Computed values

C12H12CrO6 [R3c] by r2SCAN+rVV10 -> cell volume (hexagonal axes) 1778 Å³, number of formula units Z 6, volume per atom 9.560 Å³
niobium(IV) telluride (NbTe2) [Cmc21] by optB86b-vdW -> unit cell volume 954.7 Å³, number of formula units Z 12, volume per atom 26.52 Å³